* Ba₂ScAsO₆ in Fm3̄m: r²SCAN highest nuclear quadrupole resonance frequency of oxygen 2.07 MHz
* Ba₂V₃O₉ in P2₁, barium vacancy migration, ion charge: 2, path: the easiest: r2SCAN+U on a learned potential's paths Em 1.28 eV